Formula; Symmetry; Method; Remark; Result
Ag3PO4 (silver phosphate); #31; r2SCAN; -; "spontaneous polarisation 3.6 μC/cm²; switching barrier upper bound 17.1 meV/atom; polar well depth upper bound 17.1 meV/atom; non-polar reference's energy above the crystal 17.1 meV/atom"
SrLaInO4; Pca21; r2SCAN; -; "spontaneous polarisation 3.5 μC/cm²; switching barrier upper bound 46.6 meV/atom; polar well depth upper bound 46.6 meV/atom; ideal switching field upper bound 207 MV/cm; non-polar reference's energy above the crystal 46.6 meV/atom"
BiScO3 (bismuth scandate); #161; r²SCAN, at 0 K, by one route; -; spontaneous polarisation 108.5 μC/cm²
GaAl2(PO4)3; #5; r2SCAN; -; "spontaneous polarisation 0.4 μC/cm²; switching barrier upper bound 24.1 meV/atom; polar well depth upper bound 24.1 meV/atom; non-polar reference's energy above the crystal 24.1 meV/atom"
Ba2MnO3; C2/c; r²SCAN+U; -; spontaneous polarisation 0.0 μC/cm²
CaAl4S7; Pmn21; r2SCAN; -; "spontaneous polarisation 33.3 μC/cm²; switching barrier upper bound 76.1 meV/atom; polar well depth upper bound 69.0 meV/atom; ideal switching field upper bound 62.5 MV/cm; non-polar reference's energy above the crystal 69.0 meV/atom"
NaDyNiWO6; #4; r²SCAN+U; 4f levels left out; "spontaneous polarisation 19.9 μC/cm²; switching barrier upper bound 36.4 meV/atom; polar well depth upper bound 36.4 meV/atom; ideal switching field upper bound 40.0 MV/cm; non-polar reference's energy above the crystal 36.4 meV/atom"
YInO3 (yttrium indium oxide); #185; r2SCAN; -; "spontaneous polarisation 8.6 μC/cm²; switching barrier upper bound 4.8 meV/atom; polar well depth upper bound 4.8 meV/atom; ideal switching field upper bound 9.8 MV/cm; non-polar reference's energy above the crystal 4.8 meV/atom"